Computed values

W2Cu3Pt9Ni2 (Fmm2)
functional: EAM (force field)
unit cell volume (64 atoms): 897.7 Å³

Sn2SiC3 (Cm)
functional: DFT (PBEsol)
unit cell volume (12 atoms): 200.1 Å³

Ba4Lu2Hf4O15 (P2_1)
functional: hybrid DFT (HSE06)
unit cell volume (50 atoms): 715.0 Å³

MnNiP2 (Pmc2_1)
functional: DFT (r2SCAN)
unit cell volume (8 atoms): 96.88 Å³

stannite Cu2HgSnTe4
functional: r²SCAN+rVV10
unit cell volume (Z = 2): 475.7 Å³

Mn2ZrSe4 (Cmmm)
functional: r²SCAN+rVV10
unit cell volume: 313.3 Å³
number of formula units Z: 2
volume per atom: 22.38 Å³

Pb2WTiO6 (C2/m)
functional: PET-OMat-S (machine-learned potential)
unit cell volume: 263.0 Å³
number of atoms in the cell: 20

Sr3Ga4 (Immm)
functional: DFT (r2SCAN)
unit cell volume: 403.5 Å³
number of atoms in the cell: 14
volume per atom: 28.82 Å³

WReTe4 (P-6m2)
functional: r²SCAN+rVV10
unit cell volume: 157.2 Å³
number of formula units Z: 1

PdNi3GeSi (P2_1/m)
functional: MACE-MPA-0 (machine-learned potential)
unit cell volume: 147.8 Å³
number of atoms in the cell: 12

Ag4Pb2S2Te3Se (P1)
functional: DFT (r2SCAN)
unit cell volume: 364.8 Å³
number of formula units Z: 1

Sc2Te2O6ClF (Pm)
functional: DFT (PBEsol)
unit cell volume (12 atoms): 205.7 Å³
volume per atom: 17.14 Å³